Computed values

When monoclinic Cs4Cd5PdS8 [No. 5] is calculated with r²SCAN+rVV10, the average volume per atom is 28.7 Å³/atom.

We ran perturbation theory (r²SCAN) on Ge2Te3 [R-3] (temperature: 600, bands: hse06, carriers: electrons, doping: 19) and found that its ε_inf specified in the AMSET settings is 11.0.

When tetragonal CsLiS [No. 129] is calculated with HSE06 hybrid DFT, the calculated band gap is 3.45 eV.

When hexagonal CaHfN2 [No. 194] is calculated with r2SCAN meta-GGA, the bulk elastic modulus is 178 GPa.

When orthorhombic Mn2CoNiSi2 [No. 26] (1 + 1 superlattice) is calculated with optB88-vdW (remark: doubtful: it includes the strain energy of another functional's geometry), the heat of formation is -0.38 eV/atom.

We ran r2SCAN meta-GGA on orthorhombic Ba2ZnSi [No. 38] and found that its ε2 at 3 eV excluding the intraband (Drude) term is 9.9 and its ε2 at 5 eV excluding the intraband (Drude) term is 4.7.

When AgMgGaSe3 [Cm] is calculated with derived from a search for surface states (r²SCAN), the fraction of the bulk semilocal band gap retained at the surface is 100 %.

We ran r2SCAN meta-GGA on hexagonal TiCo6Si6 [No. 191] and found that its 400–700 nm absorption cross section per volume of a sphere in water in the small-particle limit is 12 μm²/μm³ and its 700–1350 nm absorption cross section per volume of a sphere in water in the small-particle limit is 5.7 μm²/μm³.

When orthorhombic V2MnB2 [No. 71] is calculated with r2SCAN meta-GGA, the largest on-site spin moment (sphere-integrated) is 1.79 μ_B.

When orthorhombic La3Ni3Si7 [No. 38] is calculated with r2SCAN meta-GGA (remark: metallic, and in good metals electrons carry most of the heat), the bulk modulus divided by modulus of rigidity is 1.58, the longitudinal elastic wave velocity (vl) is 6.07 km/s, the transverse sound velocity is 3.56 km/s, the Debye sound velocity vD is 3.94 km/s, the T_Debye is 452 K and the minimum lattice thermal conductivity is 1.1 W/m-K.

When mobile holes (h⁺) in triclinic AsTeS2 [No. 1] is calculated with r²SCAN+SOC (remark: The undoped crystal's own electrons and holes change the coefficient by 10 μV/K or more up to 10¹⁸ per cm³ at 900 K, and the second set's often at heavier doping and lower temperature too. Those values hang on the gap, and on giving electrons and holes the same relaxation time. r2SCAN usually makes a gap too narrow. HSE06 gives these bands a gap of 1.45 eV), the absolute Seebeck coefficient S(T = 600 K) at doping level N = 1e+18 cm⁻³ is 667 uV/K, the absolute Seebeck coefficient S(T = 600 K) at doping level N = 1e+19 cm⁻³ is 469 uV/K, the absolute Seebeck coefficient S(T = 600 K) at doping level N = 1e+20 cm⁻³ is 274 uV/K and the absolute Seebeck coefficient S(T = 600 K) at doping level N = 1e+21 cm⁻³ is 90 uV/K.

We ran r²SCAN+rVV10 on I41md NbAs(001) on P41212 SiO2(001) and found that its shortest interatomic distance across the interface is 2.16 Å.

When monoclinic Sb2SeSI2 [No. 6] is calculated with HSE06 hybrid DFT, the calculated min. direct gap is 1.78 eV, the bandgap calculated with spin–orbit coupling (SOC) is 1.59 eV and the calculated minimum direct band gap with spin-orbit coupling is 1.63 eV.

We ran r²SCAN+rVV10 with HSE06 band edges on PtSe2(0001)/PtS2(0001) (remark: this method failed a lab check: a barrier's change between two metals on one substrate) and found that its electron barrier height is 0.49 eV and its hole barrier height is 0.71 eV.

We ran r2SCAN meta-GGA on BaRh2(P2O7)2 [P-1] and found that its effective electron mass along a direction 6° from [010] is 1.1 mₑ, its electron effective mass in a direction tilted 6 degrees from the perpendicular to the ab plane is 7.7 mₑ and its me* at 13° from the (100) plane normal is 46 mₑ.

We ran MACE-MPA-0 (machine-learned potential) on a substitutional arsenic impurity at the nitrogen site (AsN) (next to 3 Ca and 3 Zr) in rhombohedral Ca4Zr3TaN8 [No. 166] (1 in 16) and found that its substitution energy is 3.89 eV.

We ran r2SCAN meta-GGA on orthorhombic NbRuRhIr [No. 47] and found that its ε2 at 0.5 eV excluding the intraband (Drude) term is 52, its ε2 at 0.75 eV excluding the intraband (Drude) term is 39, its ε2 at 1 eV excluding the intraband (Drude) term is 34, its ε2 at 1.25 eV excluding the intraband (Drude) term is 40, its ε2 at 1.5 eV excluding the intraband (Drude) term is 34 and its ε2 at 2 eV excluding the intraband (Drude) term is 40.

When monoclinic YCu11Zn [No. 12] is calculated with r2SCAN meta-GGA, the zz component of the Y electric-field-gradient tensor in its principal axis system is 0.76 ×10²¹ V/m², the ηQ(Y) is 0.76, the zz component of the Zn electric-field-gradient tensor in its principal axis system is -4.43 ×10²¹ V/m², the ηQ(Zn) is 0.23, the magnitude of e²qQ/h at the Zn site is 13.1 MHz and the highest Zn NQR frequency is 3.88 MHz.

We ran r2SCAN meta-GGA on orthorhombic Ti5Cr [No. 65] and found that its normalized volume derivative of the magnetic moment, (V/M)(dM/dV) is 1.09 and its K is 105 GPa.

We ran HSE06 hybrid DFT on monoclinic Tl2ThSnS4 [No. 10] and found that its calculated min. direct gap is 1.71 eV, its bandgap calculated with spin–orbit coupling (SOC) is 1.21 eV and its calculated minimum direct band gap with spin-orbit coupling is 1.55 eV.

When a substitutional fluorine impurity at the sulfur site (FS) in trigonal ordered W0.5Mo0.5S2 [No. 164] (site 2d at 1/3 2/3 0.31) is calculated with r²SCAN+rVV10 with HSE06 band edges, the number of unpaired spins in charge state +1 is 0.00 and the number of unpaired spins in charge state 0 is 1.

We ran r2SCAN meta-GGA on monoclinic Mg8Ni2Pt [No. 12] and found that its heat of formation is -0.22 eV/atom.

We ran r2SCAN meta-GGA on tetragonal La2Rh5P2 [No. 123] and found that its 400–700 nm absorption cross section per volume of a sphere in water in the small-particle limit is 18 μm²/μm³ and its 700–1350 nm absorption cross section per volume of a sphere in water in the small-particle limit is 4.2 μm²/μm³.

When tetragonal CuIn3P2Te2 [No. 115] is calculated with r²SCAN+rVV10, the conduction-band effective mass parallel to the ab plane is 0.059 mₑ and the effective mass of electrons along the crystallographic c axis is 0.068 mₑ.